Calculated properties

r2SCAN+U gives Sc2CrVO6 in R3, rhombohedral a net moment of 0.0 μB per atom.
r2SCAN with HSE06 band edges predicts that N_O in CoNbO4 in C2/m, monoclinic (Wyckoff 4i, x = 0.26, y = 0, z = 0.64, at equilibrium with the decomposition phases) has a formation energy with Fermi level at valence band top (charge +1) of 2.48 eV, a formation energy with Fermi level at valence band top (charge 0) of 3.84 eV and a formation energy with Fermi level at valence band top (charge -1) of 6.08 eV.
mBEEF predicts that Ti3MoC3N in R3m (remark: doubtful: it includes the strain energy of another functional's geometry) has an energy of formation of -0.9 eV per atom.
r²SCAN predicts that the 119Sn Mössbauer spectrum of MgPdSn3 in C2/m has a mean isomer shift against CaSnO3 or SnO2 of 2.41 mm/s.
r²SCAN gives Ga4SiO8 in C2/m, monoclinic a field gradient Vzz (Si) of -5.18 ×10²¹ V/m² and a field gradient's asymmetry (Si) of 0.35.
r2SCAN shifted to the HSE06 gap gives DyYCu2O2Se2 in P4mm, tetragonal a refractive index at 589 nm (across c) of 2.81 and a refractive index at 589 nm (along c) of 2.67.
r2SCAN+rVV10 predicts that BaCuAsSe3 in P21/m, monoclinic has a mean Bader charge (Ba) of 1.41 e, a mean Bader charge (Cu) of 0.31 e, a mean Bader charge (As) of 0.72 e and a mean Bader charge (Se) of -0.81 e.
r²SCAN predicts that BaSrLuBiO6 in P21, monoclinic (temperature: 300) has a lattice thermal conductivity in its best direction at 300 K by the Boltzmann equation in r2SCAN of 2.82 W/(m K), a mean lattice thermal conductivity with one isotope of each element at 300 K by the Boltzmann equation in r2SCAN of 2.69 W/(m K), a share of the heat-carrying phonons' scattering that is by four-phonon collisions at 300 K by the Boltzmann equation in r2SCAN of 10.8 %, a free path beyond which half of the heat is carried at 300 K by the Boltzmann equation in r2SCAN of 25.6 nm, a lattice thermal conductivity along a at 300 K by the Boltzmann equation in r2SCAN of 2.69 W/(m K) and a lattice thermal conductivity along b at 300 K by the Boltzmann equation in r2SCAN of 2.82 W/(m K).
r²SCAN gives RbCu4Se3 in P4/mmm, tetragonal a unscreened plasma energy of free electrons of 2.21 eV, a least unscreened plasma energy over polarisations of 1.09 eV, a lowest plasmon of 1.06 eV, a width of clear window above plasmon of 0.36 eV, a sunlight absorbed by an opaque piece of 74 % and a daylight through a 10 nm film of 73 %.
r²SCAN predicts that CsAuSiH6 in P1, triclinic has a mean electron mass of 0.81 electron masses.
r2SCAN+rVV10 gives CuTcCl6 in C2/m an energy above hull of 24 meV/atom, a cohesive energy of 3.26 eV/atom and a density of 3.44 g/cm³.
r2SCAN+rVV10 predicts that C13H15BrNO5Re in P-1, triclinic has an electrons per atom (filled shells, C 2p) of 2.7, a band centre from the valence band top (filled shells, C 2p) of -5.25 eV, an electrons per atom (filled shells, O 2p) of 4.5, a band centre from the valence band top (filled shells, O 2p) of -5.35 eV, an electrons per atom (filled shells, Br 4p) of 5.6 and a band centre from the valence band top (filled shells, Br 4p) of -1.21 eV.
HSE predicts that Cs2CaZn2S4 in C2/m, monoclinic has a calculated band gap of 3.7 eV.
r2SCAN+rVV10 predicts that R3m InSe(0001) on R-3m Tl2O(0001) has a work of separation of 0.26 J/m², a shortest distance across of 3.67 Å and an interface dipole of 0.09 eV.
r2SCAN+U+rVV10 predicts that FeVCl6 in C2/c, monoclinic has a mean Bader basin volume (Fe) of 9.1 Å³, a mean Bader basin volume (V) of 9.2 Å³ and a mean Bader basin volume (Cl) of 27.8 Å³.
r2SCAN+rVV10 gives C7H3N2NaO6 in P3121 a mean phonon frequency (Na) of 200 cm-1, a mean phonon frequency (C) of 891 cm-1, a mean phonon frequency (O) of 478 cm-1, a mean phonon frequency (N) of 910 cm-1 and a mean phonon frequency (H) of 1651 cm-1.